Computed values

* ThRhGe [Cmcm]: r²SCAN unit cell volume 256.3 Å³, number of atoms in the cell 12